- Sr<sub>3</sub>Mg<sub>3</sub>In<sub>8</sub> (space group Immm): DFT (r2SCAN) elastic constant (C44) 30.1 GPa, elastic constant (C55) 25.5 GPa, elastic constant (C66) 34.7 GPa
- Ba3Au4Ga4 (space group Immm): DFT (r2SCAN) elastic constant (C44) 15.7 GPa, elastic constant (C55) 19.3 GPa, elastic constant (C66) 13.4 GPa
- α-Sn (space group Fd-3m): WC density of states within about 0.2 eV of the Fermi level 0.079 states/eV per atom
- CaYNi (space group Cmcm): r2SCAN+DMFT at 600 K with a fixed double counting, paramagnetic paramagnet's gap by DMFT 0.0 eV, mass enhancement by DMFT 1.04, electronic heat capacity coefficient γ by DMFT, per formula unit 5.1 mJ/(mol K²), largest instantaneous local moment along one axis by DMFT 0.96 μB, paramagnet's largest lasting local moment along one axis by DMFT 0.02 μB
- Y4MnS7 (space group Cm): DFT (r2SCAN) highest mode slope 5.3 cm-1/GPa, highest mode Gruneisen parameter 1.24, least Gruneisen parameter of modes from 50 cm-1 1.07, bulk modulus 77 GPa
- Al<sub>2</sub>CTe (space group I-42d): r2SCAN + spin-orbit coupling (remark: The undoped crystal's own electrons and holes change the coefficient by 10 μV/K or more up to 10¹⁸ per cm³ at 900 K, and the second set's often at heavier doping and lower temperature too. Those values hang on the gap, and on giving electrons and holes the same relaxation time. r2SCAN usually makes a gap too narrow. HSE06 gives these bands a gap of 1.26 eV) undoped conductivity over relaxation time (600 K) 0.00041 ×10¹⁸ per Ω m s, undoped conductivity over relaxation time (900 K) 0.019 ×10¹⁸ per Ω m s
- Yb<sub>2</sub>O<sub>2</sub>S (space group P-3m1), neutral O vacancy defect (Vac<sub>O</sub>), 30-atom cell, from the pure elements: GAM (remark: doubtful: it includes the strain energy of another functional's geometry) formation energy 7.35 eV
- matlockite-type BaClF (space group P4/nmm): DFT (r2SCAN) shear modulus 20.8 GPa, Young's modulus 54.3 GPa, Poisson ratio 0.31, density 4.53 g/cm³, hydrostatic bulk modulus 46.7 GPa, universal anisotropy index 0.21 [lab value: density = 4.51 g/cm³ (tetragonal, 291 K), bulk modulus = 62 GPa]
- CrPd<sub>4</sub>Pt<sub>3</sub> (space group Immm): DFT (r2SCAN) plasma frequency 4.07 eV, rms Fermi velocity 2.56 ×10⁵ m/s, resistivity times mean free path 9.01 ×10⁻¹⁶ Ω m², lowest plasma frequency 3.37 eV, highest plasma frequency 4.45 eV, resistivity times mean free path along best axis 7.80 ×10⁻¹⁶ Ω m²
- CaF2-type NiSi<sub>2</sub>(111)/tetragonal MgSiAs<sub>2</sub>(110) junction: r2SCAN+rVV10 shortest distance across 2.33 Å, interface dipole 0.413 eV
- Y<sub>4</sub>SiTe<sub>2</sub>S (space group P2/m): r2SCAN+rVV10 mean Bader charge (Y) 1.70 e, mean Bader charge (Si) -2.25 e, mean Bader charge (Te) -1.43 e, mean Bader charge (S) -1.69 e
- spinel ZnGa2O4 (space group Fd-3m), holes: r2SCAN + spin-orbit coupling Seebeck coefficient at 300 K (doping 1e+18 per cm³) 795 μV/K, Seebeck coefficient at 300 K (doping 1e+19 per cm³) 597 μV/K, Seebeck coefficient at 300 K (doping 1e+20 per cm³) 399 μV/K, Seebeck coefficient at 300 K (doping 1e+21 per cm³) 203 μV/K
- CrMnNi<sub>4</sub>Sn<sub>2</sub> (space group R-3m): DFT (r2SCAN) colour CIELAB (L*) 74, colour CIELAB (a*) -1, colour CIELAB (b*) 13, colour CIELAB (C*) 13
- Ti<sub>2</sub>MnIr<sub>2</sub>AgGa<sub>2</sub> (space group P-4m2): DFT (r2SCAN) resistivity times mean free path along worst axis 44.0 ×10⁻¹⁶ Ω m²
- SrAu<sub>2</sub>ZnGa<sub>2</sub> (space group P-3m1): DFT (r2SCAN) width of hyperbolic range 0.77 eV, mean interband ε2 from 800 to 2500 nm 23
- Si<sub>3</sub>C<sub>4</sub> (space group C2/m): TPSS (remark: doubtful: it includes the strain energy of another functional's geometry) formation energy 0.07 eV/atom
- CaRh<sub>6</sub>SbAs<sub>3</sub> (space group P-6m2): DFT (r2SCAN) absorption of a small sphere in water (400 to 700 nm) 14 μm²/μm³, absorption of a small sphere in water (700 to 1350 nm) 5.1 μm²/μm³
- Cs<sub>2</sub>Zr(IO<sub>3</sub>)<sub>6</sub> (space group R-3): r2SCAN shifted to the HSE06 gap refractive index at 589 nm (across c) 1.95, refractive index at 589 nm (along c) 2.04
- Ba<sub>3</sub>U<sub>2</sub>VO<sub>9</sub> (space group P-3m1): r2SCAN+U electrons per atom (filled shells, V 3d) 3.4, band centre from the valence band top (filled shells, V 3d) -1.22 eV, electrons per atom (filled shells, O 2p) 4.8, band centre from the valence band top (filled shells, O 2p) -4.65 eV
- c-In<sub>2</sub>O<sub>3</sub>, F–C complex (F<sub>O</sub>–C<sub>O</sub>): DFT (r2SCAN) (remark: the host may rearrange around C_O–F_O(+5); C_O–F_O(+5) may not be converged; the host may rearrange around C_O(+4)) binding energy (positive if they attract) (C_O(+4) + F_O(+1) → C_O–F_O(+5)) -1.16 eV
- monoclinic HfO<sub>2</sub> (space group P2<sub>1</sub>/c), C in an interstitial position (C<sub>i</sub>): hybrid DFT (HSE06) (remark: further charges may be stable) transition level above valence band (+4/+2) 2.12 eV, transition level below conduction band (+4/+2) 3.60 eV, transition level above valence band (+2/+1) 3.51 eV, transition level below conduction band (+2/+1) 2.21 eV, transition level above valence band (+1/0) 3.62 eV, transition level below conduction band (+1/0) 2.09 eV
- Fe<sub>2</sub>PdS<sub>4</sub> (space group C2/c): r2SCAN+rVV10 largest atomic moment 3.20 μB, magnetisation 0.00 T, lead of parallel spins over the best other order -463 meV per magnetic atom
- Ta<sub>5</sub>Mn (space group P4/mmm): DFT (r2SCAN) magnetic moment 0.00 μB/atom
- LiPSeS<sub>2</sub> (space group C2/m): DFT (r2SCAN) mean Bader charge (Li) 0.91 e, mean Bader charge (P) 1.28 e, mean Bader charge (Se) -0.25 e, mean Bader charge (S) -0.97 e